{"compound": "orthorhombic K2AuSb", "space_group": "Cmcm", "method": "r2SCAN+rVV10 shifted to the HSE06 gap", "refractive index along the a axis at 589 nm": 2.71, "refractive index at 589 nm for light polarized along b": 4.25, "nc(589 nm)": 3.79}